At the DFT-r2SCAN level, HfNbTi2 (P4/mmm) shows a states at the Fermi level per eV per atom of its element (Hf 5d) of 0.67, a states at the Fermi level per eV per atom of its element (Ti 3d) of 0.83 and a states at the Fermi level per eV per atom of its element (Nb 4d) of 0.47. According to r²SCAN+rVV10, Ba6N3Te (P21/m) has a states at the Fermi level per eV per atom of its element (Ba 5d) of 0.085, a states at the Fermi level per eV per atom of its element (N 2p) of 0.048, a states at the Fermi level per eV per atom of its element (Te 5s) of 0.001 and a states at the Fermi level per eV per atom of its element (Te 5p) of 0.006.